Calculated properties

PET-OMAD-S (machine-learned potential) predicts that SnAu4Cu in C2/m has a ΔHf of -0.05 eV per atom.
DFT-r2SCAN predicts that AgAuPdCa in I-4m2 has a ΔHf of -0.49 eV per atom.
SCAN+rVV10 predicts that AlNi6Nb in P-6m2 (remark: doubtful: it includes the strain energy of another functional's geometry) has a ΔHf of -0.35 eV per atom.
DFT-r2SCAN predicts that Sn3Zn4O10 in P-421m has a ΔHf of -1.68 eV per atom.
DFT-r2SCAN predicts that TiRhCu in Cmcm has a ΔHf of -0.53 eV per atom.
DFT-HSE06 predicts that Au3Ag4Co2In3 in P3m1 has a ΔHf of 0.05 eV per atom.
r2SCAN+rVV10 predicts that AuTlBr4 in C2/c has a ΔHf of -0.48 eV per atom.
DFT-PBEsol predicts that C7Si in P-4m2 has a ΔHf of 0.30 eV per atom.
DFT-r2SCAN gives Y16AlSi31 in Fmm2 a ΔHf of -0.55 eV per atom.
r2SCAN+U gives hexagonal U3O8 (treated as non-magnetic) a ΔHf of -3.23 eV per atom. Measurements on U3O8 (Amm2) find a formation enthalpy of -854.4 kcal/mol (298 K, combustion calorimetry).
DFT-PBEsol gives Ga2InY2Sb5 in I4mm a ΔHf of -0.36 eV per atom.
PET-OMat-S (machine-learned potential) predicts that In3Co3Pd4Ni2 in P3m1 has a ΔHf of -0.07 eV per atom.
DFT-PBEsol predicts that InAgTeS in I212121 has a ΔHf of -0.30 eV per atom.
r2SCAN+rVV10 gives NbNaTe2 in P63/mmc a ΔHf of -0.75 eV per atom.
DFT-PBEsol gives ZrIr2Sn in Cmcm a ΔHf of -0.57 eV per atom.
r2SCAN+rVV10 gives BaGeSe2 in P1 a ΔHf of -1.28 eV per atom.
r2SCAN+U+rVV10 predicts that Mo2WO6 in P42/mnm has a ΔHf of -2.12 eV per atom.
PET-OMat-S (machine-learned potential) predicts that TaAuCu in P4/nmm has a ΔHf of 0.01 eV per atom.
DFT-r2SCAN gives Ga2Zn2S5 in P1 a ΔHf of -0.88 eV per atom.
DFT-HSE06 gives Ta2AlScO8 in Cmmm a ΔHf of -3.17 eV per atom.
PET-OMat-S (machine-learned potential) gives AuNiCa in Imma a ΔHf of -0.46 eV per atom.
DFT-r2SCAN gives Ga5Y3O12 in Ia-3d a ΔHf of -2.82 eV per atom.
PET-OMAD-S+D3(BJ) (machine-learned potential) gives LaHCl2 in R3m a ΔHf of -1.76 eV per atom.
DFT-r2SCAN gives TiNbIn in P63/mmc a ΔHf of -0.19 eV per atom.
DFT-r2SCAN predicts that Zn3BN3 in R3c has a ΔHf of -0.34 eV per atom.
DFT-r2SCAN predicts that Ga3AuNi4 in P4/mmm has a ΔHf of -0.28 eV per atom.
DFT-r2SCAN predicts that GdCmZr2O7 in Imma has a ΔHf of -3.70 eV per atom.
r2SCAN+rVV10 gives VAs in F-43m a ΔHf of -0.10 eV per atom.
DFT-r2SCAN predicts that Sn3Sc5As in P63/mcm has a ΔHf of -0.93 eV per atom.
DFT-r2SCAN gives TiLa4N5 in I4 a ΔHf of -1.52 eV per atom.
DFT-r2SCAN predicts that TiCu3S4 in P-43m has a ΔHf of -0.75 eV per atom.
DFT-PBEsol gives ZnCs2Cl2Br2 in I4/mmm a ΔHf of -1.62 eV per atom.